formula, symmetry, functional, result
cubic C6 Cs2 Fe1 Li1 N6, "Fm3̄m, no. 225", r2SCAN+SOC, magnetic anisotropy constant 0.011 MJ/m³; magnetic anisotropy energy 0.019 meV per magnetic atom
orthorhombic Co5 Ir3, "Cmmm, no. 65", r2SCAN+SOC, magnetic anisotropy constant 18.4 MJ/m³; magnetic anisotropy energy 2.3 meV per magnetic atom; magnetic anisotropy field 31 T; magnetic hardness parameter 3.27; bound on the energy product 430 kJ/m³; spin magnetisation 1.47 T